DFT results

* K2NpTiO6 in Fm-3m, #225: r2SCAN meta-GGA energy of formation -2.89 eV/atom
* Y2Hf2O5Se2 in I4/mmm, Mg on Y's site: HSE06 hybrid DFT (remark: further charges may be stable) transition level above valence band (0/-1) 0.04 eV, transition level below conduction band (0/-1) 3.06 eV
* Ca3Cu4Sb4 in P-3m1: r2SCAN meta-GGA states at the Fermi level per eV per atom of its element (Ca 3d) 0.19, states at the Fermi level per eV per atom of its element (Cu 3d) 0.15, states at the Fermi level per eV per atom of its element (Sb 5s) 0.012, states at the Fermi level per eV per atom of its element (Sb 5p) 0.47
* calciotantite (CaTa4O11): DFT (PBEsol) energy of formation -3.02 eV/atom
* PrNi4Cd in F-43m, #216: r2SCAN meta-GGA field gradient Vzz (Pr) 0.00 ×10²¹ V/m², field gradient Vzz (Ni) -1.33 ×10²¹ V/m², field gradient's asymmetry (Ni) 0.00, quadrupole coupling size (Ni) 5.20 MHz, highest NQR line (Ni) 2.60 MHz, field gradient Vzz (Cd) 0.00 ×10²¹ V/m²
* La3Ni4Ga2 in C2/m, (010) surface, ending in La3Ni4Ga2 over La3Ni4Ga2: r2SCAN meta-GGA work function 3.13 eV
* Cr3RuRh4 in I4/mmm, #139: r2SCAN meta-GGA field gradient Vzz (Ru) -1.41 ×10²¹ V/m², field gradient's asymmetry (Ru) 0.00, quadrupole coupling size (Ru) 15.7 MHz, highest NQR line (Ru) 4.71 MHz, field gradient Vzz (Rh) -1.74 ×10²¹ V/m², field gradient's asymmetry (Rh) 0.56
* FeAl2 in Cmcm, #63: r2SCAN meta-GGA resistivity times mean free path along worst axis 26.8 ×10⁻¹⁶ Ω m², spin polarisation of current 53 %